{"formula": "B2 VRu", "sg": "Pm-3m", "case": "-3% biaxial strain parallel to (111), zero out-of-plane strain", "measured": "unstrained VRu (CsCl type, Pm-3m): band gap 0 eV (a metal, no gap)", "xc": "hybrid DFT (HSE06)", "calculated energy band gap [eV]": 0.0}
{"formula": "Dy2Be2GeO7", "sg": "P-421m", "xc": "DFT (r2SCAN)", "electron–LO-phonon coupling constant α_e": 2.07, "conduction-band polaron binding energy [meV]": 140, "e⁻ polaron eff. mass [mₑ]": 0.73, "average LO phonon energy [meV]": 66}
{"formula": "trigonal NaNi2S3", "sg": "P-3m1", "xc": "DFT (r2SCAN)", "calculated energy band gap [eV]": 0.5}
{"formula": "trigonal ZnS", "sg": "P3m1", "case": "at T = 300 K", "xc": "DFT (r2SCAN)", "heat-carrier mean free path (median) [nm]": 280, "v_median of heat-carrying phonons [km/s]": 2.5, "τ_median of heat-conducting phonons [ps]": 98}